First-principles data

Mo3Re7 [P3m1] / DFT-PBEsol / unit cell volume: 148.7 Å³ / number of atoms in the cell: 10 / volume per atom: 14.87 Å³
NiFeHfO5 [P21/c] / r2SCAN+U / unit cell volume (Z = 8): 661.8 Å³ / volume per atom: 10.34 Å³
HfZr2Ti6CN2 [Cm] / DFT-PBEsol / unit cell volume: 356.6 Å³ / number of atoms in the cell: 24
SrAl2Ga2 [P-3m1] / DFT-r2SCAN / unit cell volume: 120.1 Å³ / number of formula units Z: 1
Bi7FeGa16S32 [I4] / DFT-r2SCAN / unit cell volume: 2744 Å³ / number of atoms in the cell: 112
Ge2N2O [Cmc21] / DFT-r2SCAN / unit cell volume: 276.0 Å³ / number of formula units Z: 4
FeNiSi2 [Pmn21] / PET-OMat-S (machine-learned potential) / unit cell volume (Z = 2): 94.98 Å³
TiCu2Pt [Fm-3m] / DFT-PBEsol / unit cell volume: 211.9 Å³ / number of atoms in the cell: 16
Ba2Si3O8 [P21/c] / DFT-r2SCAN / unit cell volume: 819.0 Å³ / number of formula units Z: 4
CaMg2Cu2 [P-1] / HSE12s / unit cell volume (Z = 1): 111.0 Å³
Zr7N8 [P-3m1] / DFT-r2SCAN / unit cell volume: 577.8 Å³ / number of atoms in the cell: 45 / volume per atom: 12.84 Å³
GdCrO3 [Imma] / r2SCAN+U / unit cell volume: 223.4 Å³ / number of formula units Z: 4